Simulation summary

X2-Er2SiO5 (C2/c) was studied in DFT (r2SCAN), where its mean Bader charge (Er) equals 2.24 e, its mean Bader charge (Si) equals 3.31 e and its mean Bader charge (O) equals -1.56 e.
ScTa2Ru5B2 (Cmmm) was studied in DFT (r2SCAN), where its mean Bader charge (Sc) equals 1.62 e, its mean Bader charge (Ta) equals 1.39 e, its mean Bader charge (Ru) equals -0.76 e and its mean Bader charge (B) equals -0.31 e.
LiSrScBr6 (P-31c) was studied in r2SCAN+rVV10, where its mean Bader charge (Li) equals 0.91 e, its mean Bader charge (Sr) equals 1.61 e, its mean Bader charge (Sc) equals 1.94 e and its mean Bader charge (Br) equals -0.74 e.
Sr₂FeSbO₆ (P2₁/c) was studied in r2SCAN+U, where its mean Bader charge (Sr) equals 1.63 e, its mean Bader charge (Fe) equals 1.97 e, its mean Bader charge (Sb) equals 3.05 e and its mean Bader charge (O) equals -1.38 e.
Within r2SCAN+rVV10, C₉H₁₁ClN₆O₂ (P2₁) is found to have a mean Bader charge (C) of 0.79 e, a mean Bader charge (H) of 0.09 e, a mean Bader charge (O) of -1.22 e, a mean Bader charge (N) of -0.88 e and a mean Bader charge (Cl) of -0.33 e.
Within DFT (r2SCAN), RbSbTeO₆ (P312) is found to have a mean Bader charge (Rb) of 0.91 e, a mean Bader charge (Sb) of 3.04 e, a mean Bader charge (Te) of 3.39 e and a mean Bader charge (O) of -1.22 e.
Within DFT (r2SCAN), Y₆GeC₂S₃ (C2/m) is found to have a mean Bader charge (Y) of 1.84 e, a mean Bader charge (Ge) of -1.93 e, a mean Bader charge (C) of -2.30 e and a mean Bader charge (S) of -1.50 e.
C₈H₅F (P2₁) was studied in r2SCAN+rVV10, where its mean Bader charge (C) equals 0.02 e and its mean Bader charge (F) equals -0.70 e.
TlUSe₂Cl (P2₁/m) was studied in r2SCAN+rVV10, where its mean Bader charge (Tl) equals 0.65 e, its mean Bader charge (U) equals 2.05 e, its mean Bader charge (Se) equals -1.02 e and its mean Bader charge (Cl) equals -0.66 e.
Within DFT (r2SCAN), Pd₈SnTe₂ (C2/m) is found to have a mean Bader charge (Pd) of -0.18 e, a mean Bader charge (Sn) of 0.86 e and a mean Bader charge (Te) of 0.27 e.
Within DFT (r2SCAN), Li₅SiP₃ (Cc) is found to have a mean Bader charge (Li) of 0.87 e, a mean Bader charge (Si) of 1.93 e and a mean Bader charge (P) of -2.10 e.
Within DFT (r2SCAN), SrMgZn (P-62m) is found to have a mean Bader charge (Sr) of 1.25 e, a mean Bader charge (Mg) of 0.80 e and a mean Bader charge (Zn) of -2.05 e.
Within r2SCAN+rVV10, C20H14F4I2N2O4 (P-1) is found to have a mean Bader charge (C) of 0.42 e, a mean Bader charge (H) of 0.08 e, a mean Bader charge (O) of -1.18 e, a mean Bader charge (N) of -1.31 e, a mean Bader charge (I) of 0.30 e and a mean Bader charge (F) of -0.68 e.
Zr₄NbAl₃ (I4/mcm) was studied in DFT (r2SCAN), where its mean Bader charge (Zr) equals 0.93 e, its mean Bader charge (Nb) equals -0.16 e and its mean Bader charge (Al) equals -1.19 e.
CrMn₃Pt₁₂ (P4/mmm) was studied in DFT (r2SCAN), where its mean Bader charge (Cr) equals 1.21 e, its mean Bader charge (Mn) equals 1.12 e and its mean Bader charge (Pt) equals -0.38 e.
Within DFT (r2SCAN), HfRh5Zn2 (I4/mmm) is found to have a mean Bader charge (Hf) of 1.81 e, a mean Bader charge (Rh) of -0.52 e and a mean Bader charge (Zn) of 0.41 e.
Within r2SCAN+rVV10, MgInAs (R3̄m) is found to have a mean Bader charge (Mg) of 1.58 e, a mean Bader charge (In) of 0.39 e and a mean Bader charge (As) of -1.98 e.
Zr₄AgIn₃ (I4/mmm) was studied in DFT (r2SCAN), where its mean Bader charge (Zr) equals 0.94 e, its mean Bader charge (Ag) equals -1.12 e and its mean Bader charge (In) equals -0.88 e.
Within DFT (r2SCAN), CaBiUO₂ (I4mm) is found to have a mean Bader charge (Ca) of 1.52 e, a mean Bader charge (Bi) of -1.14 e, a mean Bader charge (U) of 2.27 e and a mean Bader charge (O) of -1.33 e.
Within DFT (r2SCAN), Dy₂B₄C (Immm) is found to have a mean Bader charge (Dy) of 1.63 e, a mean Bader charge (B) of -0.19 e and a mean Bader charge (C) of -2.51 e.
Pd₄AgTe (P2₁/m) was studied in DFT (r2SCAN), where its mean Bader charge (Pd) equals -0.12 e, its mean Bader charge (Ag) equals 0.14 e and its mean Bader charge (Te) equals 0.35 e.
Li₄CoSiO₆ (C2) was studied in r2SCAN+U, where its mean Bader charge (Li) equals 0.90 e, its mean Bader charge (Co) equals 1.64 e, its mean Bader charge (Si) equals 3.31 e and its mean Bader charge (O) equals -1.42 e.
Cd₂PCl₂ (P2₁/c) was studied in DFT (r2SCAN), where its mean Bader charge (Cd) equals 0.91 e, its mean Bader charge (P) equals -0.49 e and its mean Bader charge (Cl) equals -0.67 e.
Within DFT (r2SCAN), Sc₅Pt₆In (Immm) is found to have a mean Bader charge (Sc) of 1.69 e, a mean Bader charge (Pt) of -1.50 e and a mean Bader charge (In) of 0.57 e.